DFT results

## triclinic MgMnP2O7 (P-1)
r²SCAN+U results
magnetic moment: 0.00 μB per atom

## hexagonal LaCo2Al9 (P6/mmm)
r²SCAN results
magnetic moment: 0.00 μB per atom

## V4Rh5Pt4 (I4/m)
r²SCAN results
magnetic moment: 0.19 μB per atom

## orthorhombic MnTe2 (Cmce), -0.8% biaxial strain in the (001) plane
r²SCAN+rVV10 results
magnetic moment: 1.05 μB per atom

## orthorhombic BaLaFeTiO6 (Pma2)
HSE06 results
magnetic moment: 0.00 μB per atom

## tetragonal FeCo2Al (P4/mmm)
r²SCAN results
magnetic moment: 1.25 μB per atom
experiment: FeCo2Al (Heusler, Fm-3m): saturation moment per atom 1.24 μB

## β-NiZn (Pm-3m)
r²SCAN results
magnetic moment: 0.10 μB per atom

## ZrTi2C (I4/mmm)
r²SCAN results
magnetic moment: 0.00 μB per atom

## L10 FeNi (110) surface (P4/mmm), 10.5 Å film
vdW-DF results
magnetic moment: 1.66 μB per atom

## orthorhombic Co3Pt5 (Pmm2)
r²SCAN results
magnetic moment: 0.98 μB per atom

## orthorhombic Ru2Co2NiAl5 (Amm2)
HSE06 results
magnetic moment: 0.07 μB per atom

## tetragonal Mn2Fe4SiGe (P4/mmm), 1 + 1 superlattice
AM05 results
magnetic moment: 1.45 μB per atom

## ScSbS3 (Pnma)
r²SCAN+rVV10 results
magnetic moment: 0.00 μB per atom

## tetragonal Ni2SeS (I-42d)
r²SCAN results
magnetic moment: 0.14 μB per atom

## quadruple perovskite AgCu3V4O12
r²SCAN results
magnetic moment: 0.00 μB per atom

## tetragonal CoPdSi (100) surface (P4/nmm), 3.5 Å film
r²SCAN+rVV10 results
magnetic moment: 0.51 μB per atom